Computed values

We ran DFT-r2SCAN on B19 WIr (space group #51) and found that its λ_ep is 0.50, its partial λ of the lowest three phonon branches relative to λ_tot is 32 %, its T_c is 1.4 K, its anisotropic T_c is 1.9 K, its Tc (McMillan) is 1.5 K and its Allen–Dynes T_c is 1.5 K.
We ran DFT-r2SCAN on Y2Zn17 (space group #166) and found that its λ_ep is 0.29, its partial λ of the lowest three phonon branches relative to λ_tot is 10 %, its T_c is 0.00 K, its anisotropic T_c is 0.00 K, its phonon-enhanced Sommerfeld coefficient is 12 mJ/(K² mol of formula units) and its total density of states at E_F (spin up + spin down) is 0.20 per eV per atom.
We ran PBEsol+SOC on HfSb (space group #198) and found that its λ_ep is 0.26, its partial λ of the lowest three phonon branches relative to λ_tot is 21 %, its T_c is 0.00 K, its anisotropic T_c is 0.00 K, its phonon-enhanced Sommerfeld coefficient is 2.4 mJ/(K² mol of formula units) and its total density of states at E_F (spin up + spin down) is 0.41 per eV per atom.
When BaIn (space group Cmcm) is calculated with DFT-r2SCAN, the λ_ep is 0.27, the partial λ of the lowest three phonon branches relative to λ_tot is 13 %, the T_c is 0.00 K, the anisotropic T_c is 0.00 K, the phonon-enhanced Sommerfeld coefficient is 1.6 mJ/(K² mol of formula units) and the total density of states at E_F (spin up + spin down) is 0.27 per eV per atom.
We ran DFT-r2SCAN on MgZn2-type YbCd2 and found that its λ_ep is 0.20, its partial λ of the lowest three phonon branches relative to λ_tot is 13 %, its T_c is 0.00 K, its anisotropic T_c is 0.00 K, its phonon-enhanced Sommerfeld coefficient is 5.3 mJ/(K² mol of formula units) and its total density of states at E_F (spin up + spin down) is 0.63 per eV per atom.
When Zr3GeN (space group #63) is calculated with DFT-r2SCAN, the λ_ep is 0.37, the partial λ of the lowest three phonon branches relative to λ_tot is 13 %, the T_c is 0.21 K, the anisotropic T_c is 0.24 K, the Tc (McMillan) is 0.23 K and the Allen–Dynes T_c is 0.24 K.
When CsCl-type TaW is calculated with PBEsol+SOC, the λ_ep is 0.38, the partial λ of the lowest three phonon branches relative to λ_tot is 62 %, the T_c is 0.19 K, the anisotropic T_c is 0.26 K, the Tc (McMillan) is 0.22 K and the Allen–Dynes T_c is 0.23 K.
We ran DFT-r2SCAN on Hf3Ge2 (space group #127) and found that its λ_ep is 0.48, its partial λ of the lowest three phonon branches relative to λ_tot is 25 %, its T_c is 0.82 K, its anisotropic T_c is 0.98 K, its Tc (McMillan) is 0.95 K and its Allen–Dynes T_c is 0.97 K.
We ran DFT-r2SCAN on MgNiGe (space group #62) and found that its λ_ep is 0.35, its partial λ of the lowest three phonon branches relative to λ_tot is 29 %, its T_c is 0.00 K, its anisotropic T_c is 0.10 K, its phonon-enhanced Sommerfeld coefficient is 3.6 mJ/(K² mol of formula units) and its total density of states at E_F (spin up + spin down) is 0.38 per eV per atom.
We ran PBEsol+SOC on CaIr2Si2 (space group #139) and found that its λ_ep is 0.21, its partial λ of the lowest three phonon branches relative to λ_tot is 28 %, its T_c is 0.00 K, its anisotropic T_c is 0.00 K, its phonon-enhanced Sommerfeld coefficient is 3.9 mJ/(K² mol of formula units) and its total density of states at E_F (spin up + spin down) is 0.28 per eV per atom.
When Hf2S (space group P-3m1) is calculated with PBEsol+SOC, the λ_ep is 0.19, the partial λ of the lowest three phonon branches relative to λ_tot is 37 %, the T_c is 0.00 K, the anisotropic T_c is 0.00 K, the phonon-enhanced Sommerfeld coefficient is 2.0 mJ/(K² mol of formula units) and the total density of states at E_F (spin up + spin down) is 0.24 per eV per atom.
We ran DFT-r2SCAN on TbAl2Si2 (space group P-3m1) and found that its λ_ep is 0.29, its partial λ of the lowest three phonon branches relative to λ_tot is 36 %, its critical temperature for superconductivity with the 4f electrons treated as nonmagnetic is 0.00 K, its T_c (anisotropic gap, no 4f moments) is 0.00 K, its phonon-enhanced Sommerfeld coefficient is 4.7 mJ/(K² mol of formula units) and its total density of states at E_F (spin up + spin down) is 0.31 per eV per atom.